Calculated properties

G0W0 from r2SCAN gives V3(BO3)2 [Pnnm, orthorhombic] (start: r²SCAN) a G0W0 quasiparticle band gap (r2SCAN starting point) of 3.40 eV, a spin-conserving Eg^dir (G0W0/r²SCAN) of 3.47 eV, an exchange splitting of the conduction band minimum from G0W0 on top of r2SCAN of 0.00 eV and a valence band edge spin splitting (G0W0 on r2SCAN) of 0.00 eV.